Computed values

carborundum (SiC) (R3m) | GGA-PBEsol | cell volume V (hexagonal axes, 24 atoms): 251.7 Å³ | volume per atom: 10.49 Å³
SnSiN<sub>2</sub> (Ima2) | r²SCAN | conventional cell volume: 202.2 Å³ | number of formula units Z: 4